DFT results

Tl3La2HoTe6 (C2/m) by r2SCAN+rVV10 shifted to the HSE06 gap => refractive index for 589 nm light polarised parallel to the b-axis 3.37, index of refraction at 589 nm along a principal axis tilted 20° from a 3.37, n(589 nm) at 38° from c 3.38
HfTa3Si2(113) slab (Fmm2) by r²SCAN => specific surface energy 2.62 J/m2
YScO2Te (P21/m) by r²SCAN => mh* (∥ b) 0.21 mₑ, hole effective mass at 6° from the c* axis 1.5 mₑ, valence-band hole effective mass at an angle of 6° to a 8.7 mₑ
HfPtPdAu (I-4m2) by BEEF-vdW (remark: without LO-TO splitting) => highest phonon wavenumber at q = 0 (without LO–TO splitting) 159 cm-1